r2SCAN+rVV10 run on C18H8O6Re2 (P21/c) finished: hull distance = 321 meV atom⁻¹, cohesion energy = 5.81 eV atom⁻¹, mass per unit volume = 2.76 g cm⁻³, ΔH_f (incl. SOC) = -0.202 eV atom⁻¹
r2SCAN+U run on Ca3Cr3(PO4)4 (P-1) finished: hull distance = 25 meV atom⁻¹, mass per unit volume = 3.28 g cm⁻³
r2SCAN+U run on CaCoF6 (calcium cobalt fluoride) (R-3) finished: hull distance = 0.0 meV atom⁻¹, mass per unit volume = 3.37 g cm⁻³
r²SCAN run on Li2EuGeSe4 (I-42m) finished: hull distance = 0.0 meV atom⁻¹, cohesion energy = 3.70 eV atom⁻¹, mass per unit volume = 4.85 g cm⁻³
r2SCAN+rVV10 run on Rb2KLuI6 (Fm-3m) finished: hull distance = 74 meV atom⁻¹, cohesion energy = 3.17 eV atom⁻¹, mass per unit volume = 4.01 g cm⁻³, ΔH_f (incl. SOC) = -1.568 eV atom⁻¹
r2SCAN+rVV10 run on Cs3Tl3CaCl8 (cesium thallium calcium chloride) (R-3m) finished: hull distance = 62 meV atom⁻¹, cohesion energy = 3.42 eV atom⁻¹, mass per unit volume = 3.93 g cm⁻³, ΔH_f (incl. SOC) = -1.909 eV atom⁻¹
r²SCAN run on Na3SiH7 (C2/m) finished: hull distance = 17 meV atom⁻¹, cohesion energy = 2.35 eV atom⁻¹, mass per unit volume = 1.44 g cm⁻³
r2SCAN+U run on Ba2PuTcO6 (barium plutonium technetium oxide) (Fm-3m) finished: hull distance = 5 meV atom⁻¹, mass per unit volume = 7.86 g cm⁻³
r²SCAN run on BaLaGaO4 (barium lanthanum gallium oxide) (P21/m) finished: hull distance = 96 meV atom⁻¹, cohesion energy = 5.78 eV atom⁻¹, mass per unit volume = 5.71 g cm⁻³
r2SCAN+rVV10 run on Cs2KNbBr6 (cesium potassium niobium bromide) (C2/m) finished: hull distance = 46 meV atom⁻¹, cohesion energy = 3.46 eV atom⁻¹, mass per unit volume = 3.99 g cm⁻³
r²SCAN run on Ag6MgF8 (silver magnesium fluoride) (R-3) finished: hull distance = 24 meV atom⁻¹, cohesion energy = 3.40 eV atom⁻¹, mass per unit volume = 6.73 g cm⁻³
r2SCAN+rVV10 run on C22H16Cd3N30S6 (P-1) finished: hull distance = 351 meV atom⁻¹, cohesion energy = 4.69 eV atom⁻¹, mass per unit volume = 2.11 g cm⁻³
r2SCAN+rVV10 run on RbAuBr2Cl2 (C2/c) finished: hull distance = 0.0 meV atom⁻¹, cohesion energy = 2.74 eV atom⁻¹, mass per unit volume = 4.77 g cm⁻³, ΔH_f (incl. SOC) = -1.037 eV atom⁻¹ [experimental value: RbAuBr2Cl2 (phase not stated): density 4.51 g/cm³ (pycnometry)]
r2SCAN+rVV10 run on C19H12BrN (P-1) finished: hull distance = 218 meV atom⁻¹, cohesion energy = 5.45 eV atom⁻¹, mass per unit volume = 1.70 g cm⁻³
r²SCAN run on PaPdGeH (P3m1) finished: hull distance = 0.0 meV atom⁻¹, cohesion energy = 4.80 eV atom⁻¹, mass per unit volume = 10.93 g cm⁻³, ΔH_f (incl. SOC) = -0.638 eV atom⁻¹
r2SCAN+rVV10 run on Cu2UI8 (copper uranium iodide) (C2/m) finished: hull distance = 26 meV atom⁻¹, cohesion energy = 2.91 eV atom⁻¹, mass per unit volume = 5.28 g cm⁻³, ΔH_f (incl. SOC) = -0.546 eV atom⁻¹
r²SCAN run on Th2PuN5 (thorium plutonium nitride) (C2/c) finished: hull distance = 60 meV atom⁻¹, cohesion energy = 6.31 eV atom⁻¹, mass per unit volume = 10.54 g cm⁻³, ΔH_f (incl. SOC) = -1.495 eV atom⁻¹
r2SCAN+rVV10 run on Rb4YAc3S8 (rubidium yttrium actinium sulfide) (R-3m) finished: hull distance = 19 meV atom⁻¹, cohesion energy = 4.90 eV atom⁻¹, mass per unit volume = 4.56 g cm⁻³, ΔH_f (incl. SOC) = -2.163 eV atom⁻¹
r2SCAN+rVV10 run on Rb2TbErTe4 (rubidium terbium erbium telluride) (P2/m) (remark: 4f levels left out) finished: hull distance = 0.0 meV atom⁻¹, mass per unit volume = 5.74 g cm⁻³
r²SCAN run on KNa3Au2As2 (Pm) finished: hull distance = 26 meV atom⁻¹, cohesion energy = 2.66 eV atom⁻¹, mass per unit volume = 5.55 g cm⁻³, ΔH_f (incl. SOC) = -0.572 eV atom⁻¹
r2SCAN+U+rVV10 run on Cs2CoBr4 (cesium cobalt bromide) (P21/m) finished: hull distance = 6 meV atom⁻¹, mass per unit volume = 4.13 g cm⁻³
r2SCAN+rVV10 run on Sr(ClO4)2·4H2O (P-1) finished: hull distance = 33 meV atom⁻¹, cohesion energy = 3.44 eV atom⁻¹, mass per unit volume = 2.48 g cm⁻³
r²SCAN run on RbIO3 (Pmn21) finished: hull distance = 0.0 meV atom⁻¹, cohesion energy = 3.11 eV atom⁻¹, mass per unit volume = 4.62 g cm⁻³, ΔH_f (incl. SOC) = -0.992 eV atom⁻¹ [experimental value: RbIO3 (R3m): density 4.56 g/cm³]
r2SCAN+rVV10 run on Cs3SnCl6 (cesium tin chloride) (P21/c) finished: hull distance = 99 meV atom⁻¹, cohesion energy = 3.25 eV atom⁻¹, mass per unit volume = 3.31 g cm⁻³, ΔH_f (incl. SOC) = -1.879 eV atom⁻¹